With r2SCAN+D4, we obtain for β-tripotassium hexafluoroaluminate a unit cell volume (Z = 10) of 1495 Å³ and a volume per atom of 14.95 Å³.

Calculations on Hf1 Sb1 V1 (space group I4/mmm) with HSE06 yield a unit cell volume (12 atoms) of 227.5 Å³.

With PBEsol, we obtain for w-boron nitride (space group P6_3mc) a unit cell volume (4 atoms) of 23.54 Å³.

With PBE, we obtain for As3 Ga1 In2 (space group Imm2) a unit cell volume of 330.9 Å³ and a number of atoms in the cell of 12.

Calculations on Be3 Hg1 S4 (space group P-43m) with PBEsol+D3(BJ) yield a unit cell volume of 130.8 Å³ and a number of atoms in the cell of 8.

With HSE06, we obtain for delafossite LuAgO2 (space group R-3m) a unit cell volume (hexagonal axes, Z = 3) of 189.8 Å³.

Calculations on C16H22Br6F2N2Sn (space group P-1) with LDA yield a unit cell volume (49 atoms) of 556.6 Å³.

Calculations on Ge6 Pb1 Si4 Sn1 (space group C2) with r2SCAN yield a unit cell volume of 571.1 Å³ and a number of formula units Z of 2.

With PBEsol, we obtain for Ga2 La1 O6 Y1 (space group P4/mmm) a unit cell volume (Z = 1) of 112.1 Å³ and a volume per atom of 11.21 Å³.

Calculations on ScCo6InN2 (space group P4/mmm) with PET-OMat-S (machine-learned potential) yield a unit cell volume of 113.6 Å³ and a number of formula units Z of 1.

Calculations on LiAgF2 (space group Pmma) with SevenNet-0 (machine-learned potential) (remark: doubtful: it relaxed to a cell whose proportions differ from the given one's by over 8%) yield a unit cell volume (8 atoms) of 108.8 Å³.

With r2SCAN+D4, we obtain for tetradymite Bi2Te2S a unit cell volume (hexagonal axes) of 483.9 Å³ and a number of formula units Z of 3.

Calculations on C1 Hf5 N4 (space group R-3m) with PBEsol yield a unit cell volume (hexagonal axes, 30 atoms) of 347.8 Å³ and a volume per atom of 11.59 Å³.

Calculations on As1 Bi2 Se1 Th2 (space group P4mm) with PBEsol yield a unit cell volume (Z = 1) of 162.5 Å³.

With PBEsol, we obtain for Ni2 Si2 Zr1 (space group I4/mmm) a unit cell volume (Z = 2) of 134.1 Å³ and a volume per atom of 13.41 Å³.

Calculations on Cs3 La6 S5 Sb3 Te1 (space group P31m) with r2SCAN+rVV10 yield a unit cell volume (Z = 1) of 621.0 Å³ and a volume per atom of 34.50 Å³.